Calculated properties

Compound	Space group	Theory	ρ [g/cm3]	Energy above the convex hull of competing phases [meV/atom]	Cohesive energy per atom [eV per atom]
cesium hexafluorotantalate (CsTaF6)	R-3m, no. 166	GGA-PBE	4.26	-120	5.28